Computed values

According to PBEsol, K2 Sb2 Se3 Te1 (space group P1) has a unit cell volume of 271.9 Å³ and a number of formula units Z of 1.

According to EAM (force field), Al1 Au1 Mg2 (space group Fmmm) (remark: doubtful: it relaxed to a cell whose proportions differ from the given one's by over 8%) has a unit cell volume (Z = 4) of 303.9 Å³.

At the r2SCAN level, Ag1 Na1 Se1 (space group P4/nmm) shows a unit cell volume of 140.9 Å³, a number of formula units Z of 2 and a volume per atom of 23.48 Å³.

According to PBEsol, Be1 Hg5 S3 Se3 (space group P3m1) has a unit cell volume (Z = 1) of 302.3 Å³.

At the SevenNet-0 (machine-learned potential) level, YMn2O6 (space group P-31m) shows a unit cell volume of 105.9 Å³, a number of formula units Z of 1 and a volume per atom of 11.77 Å³.

At the r2SCAN level, In2 Rh1 (space group P4/mmm) shows a unit cell volume of 63.56 Å³ and a number of atoms in the cell of 3.

At the r2SCAN level, PmRu2CP (space group Cmcm) shows a unit cell volume (20 atoms) of 300.2 Å³.

According to HSEsol, ordered Sn0.5Si0.125Ge0.375 (space group R3m) has a unit cell volume (hexagonal axes) of 663.3 Å³ and a number of atoms in the cell of 24.